First-principles data

formula & symmetry & system & method & remark & result \\
\hline
Al$_6$Ge$_5$ & R$\bar{3}$c & - & HSE06 + spin-orbit coupling & - & intrinsic Seebeck coefficient at 600 K with DOS scattering 318 μV K⁻¹; intrinsic Seebeck coefficient at 900 K with DOS scattering 194 μV K⁻¹ \\
Sr$_2$MgPt$_3$Sn$_4$ & P$\bar{4}$m2 & - & DFT-r2SCAN & - & ħω_p (intraband, unscreened) 4.79 eV; minimum Drude plasma frequency over polarization directions 4.13 eV; lowest plasmon frequency 12.43 eV; Q$_{LSP}$ (−ε′/ε″) at 633 nm 0.56; opaque-surface solar absorptance α$_{sol}$ 40 %; daylight transmittance of a 10 nm film 43 % \\
Sr2CaTe3 & Immm & at 300 K & r2SCAN+rVV10 & - & median mean free path of heat-carrying phonons 30 nm; median velocity of the phonons responsible for heat conduction 1.8 km/s; thermal-conductivity-weighted median phonon lifetime 15 ps \\
Ba$_2$Au$_2$BiAs & P$\bar{6}$m2 & - & r2SCAN+rVV10 & - & Bi quadrupolar coupling magnitude 487 MHz; highest zero-field quadrupole resonance frequency of the Bi nuclei 81.1 MHz; EFG tensor eigenvalue V$_{zz}$ for As -23.4 ×10²¹ V/m²; EFG asymmetry parameter η at the As site 0.00; As quadrupolar coupling magnitude 176 MHz; highest zero-field quadrupole resonance frequency of the As nuclei 88.1 MHz \\
Ho$_3$Sb$_5$O$_{12}$ & I$\bar{4}$3m & - & DFT-r2SCAN & - & bulk modulus K 75 GPa \\
ordered Cd$_{0.25}$Zn$_{0.75}$O & Pmn2$_1$ & interstitial zinc & DD-RSH-CAM & further charges may be stable & double donor level (2+/1+) above E$_v$ 3.02 eV; double donor level (2+/1+) below E$_c$ 0.09 eV; donor level (1+/0) above E$_v$ 3.09 eV; donor level (1+/0) below E$_c$ 0.02 eV \\
Al$_4$InGaP$_4$As$_2$ & Cm & +4.5% uniaxial strain parallel to [001] & B3LYP & - & calculated band gap 2.52 eV \\
Zn$_{0.5}$Cd$_{0.5}$Se$_{0.125}$Te$_{0.875}$–InAs$_{0.75}$P$_{0.1875}$Sb$_{0.0625}$ heterointerface on InP$_{0.5625}$Sb$_{0.4375}$(110) & - & - & HSE06 + spin-orbit coupling & this method failed a lab check: barrier for electrons & band offset CBM(InAs$_{0.75}$P$_{0.1875}$Sb$_{0.0625}$) − CBM(Zn$_{0.5}$Cd$_{0.5}$Se$_{0.125}$Te$_{0.875}$) -1.114 eV \\